compound  symmetry  functional  remark  result
orthorhombic WCrNi  No. 74  r²SCAN  -  unit-cell volume 148.5 Å³; number of atoms in the cell 12
SrZnSn2  P21/m  r²SCAN  -  unit-cell volume (Z = 2) 218.7 Å³; volume per atom 27.34 Å³
orthorhombic vanadium oxyphosphate (VPO5)  No. 59  r²SCAN  -  unit-cell volume (28 atoms) 381.9 Å³
tetragonal Ir3Te  No. 129  r²SCAN  -  unit-cell volume 158.3 Å³; number of atoms in the cell 8
orthorhombic In3PAsSb  No. 44  PET-OMAD-S (machine-learned potential)  -  unit-cell volume (12 atoms) 350.8 Å³
tetragonal Cs2O8IBr  No. 119  r²SCAN  -  unit-cell volume 509.5 Å³; number of formula units Z 2; volume per atom 21.23 Å³
rhombohedral BaMgPd2  No. 166  LDA  -  unit-cell volume (hexagonal axes, 12 atoms) 281.2 Å³; volume per atom 23.44 Å³
rhombohedral InSbSTe2  No. 160  PBE+D3(BJ)  -  unit-cell volume (hexagonal axes) 419.1 Å³; number of atoms in the cell 15
orthorhombic PtSnS2  No. 63  r²SCAN+rVV10  -  unit-cell volume (16 atoms) 341.9 Å³
rhombohedral Ta2WB6  No. 166  WC  -  unit-cell volume (hexagonal axes, Z = 3) 242.1 Å³
rhombohedral LuGa2AlS6  No. 146  LDA  -  unit-cell volume (hexagonal axes) 558.2 Å³; number of atoms in the cell 30
hexagonal Mn3Ni3SbP2  No. 174  SevenNet-l3i5 (machine-learned potential)  -  unit-cell volume (9 atoms) 113.1 Å³; volume per atom 12.57 Å³
rhombohedral Cu2NiO2  No. 166  HISS  doubtful: it relaxed to a cell whose proportions differ from the given one's by over 8%  unit-cell volume (hexagonal axes, Z = 3) 149.2 Å³
tetragonal LiCu3  No. 139  SevenNet-l3i5 (machine-learned potential)  -  unit-cell volume 95.59 Å³; number of formula units Z 2
monoclinic titanium aluminide (TiAl)  No. 12  PET-MAD-S 1.6 (machine-learned potential)  -  unit-cell volume (8 atoms) 129.6 Å³
Ni3Cu5  Cmmm  HSEsol  -  unit-cell volume (Z = 2) 174.1 Å³; volume per atom 10.88 Å³
tetragonal CaSnZr2O6  No. 123  GGA-PBE  -  unit-cell volume 143.4 Å³; number of formula units Z 1
monoclinic Th4Zr3MoSb4  No. 12  r²SCAN  -  unit-cell volume 633.1 Å³; number of atoms in the cell 24
monoclinic Ba2SnO2S2  No. 11  GGA-PBEsol  -  unit-cell volume (14 atoms) 317.8 Å³; volume per atom 22.70 Å³
NbW2B6  R-3m  HISS  -  unit-cell volume (hexagonal axes) 235.9 Å³; number of formula units Z 3
hexagonal Rb3Mo2Br9  No. 194  r²SCAN+U+rVV10  -  unit-cell volume (Z = 2) 894.3 Å³; volume per atom 31.94 Å³
zircon-type scandium orthophosphate  -  PET-MAD-S 1.6 (machine-learned potential)  -  unit-cell volume (Z = 4) 252.1 Å³; volume per atom 10.50 Å³
orthorhombic NbGa  No. 63  r²SCAN  -  unit-cell volume 131.8 Å³; number of formula units Z 4
Sr3CaIr2Rh6  R3m  PET-OMAD-S (machine-learned potential)  -  unit-cell volume (hexagonal axes) 653.3 Å³; number of atoms in the cell 36
TiVSn  P-3m1  GGA-PBE  -  unit-cell volume (6 atoms) 105.1 Å³
LaB4C4  P-6m2  r²SCAN  -  unit-cell volume (Z = 1) 117.0 Å³
hexagonal ZIS  No. 164  HSE06+D3  -  unit-cell volume 312.6 Å³; number of formula units Z 2; volume per atom 22.33 Å³
B2 NiMn  No. 221  LDA  -  unit-cell volume (2 atoms) 22.62 Å³
AgPdSe3  C2/m  r²SCAN  -  unit-cell volume (Z = 4) 438.2 Å³
hexagonal BaCa3Se4  No. 194  r²SCAN+rVV10  -  unit-cell volume 448.2 Å³; number of formula units Z 2
trigonal TaNbC  No. 156  revPBE  -  unit-cell volume (Z = 1) 42.57 Å³
V2PtN  P63/mmc  r²SCAN  -  unit-cell volume 92.72 Å³; number of atoms in the cell 8; volume per atom 11.59 Å³